Calculated properties

r2SCAN+rVV10 gives ScOCl [Pmmn] a shear modulus of 27.2 GPa, a Young's modulus of 66.6 GPa, a Poisson ratio of 0.22, a density of 2.90 g/cm³, a hydrostatic bulk modulus of 27.0 GPa and a universal anisotropy index of 4.8. DFT (r2SCAN) gives KInSb3P [Pnma] a shear modulus of 17 GPa and a Young's modulus of 42 GPa.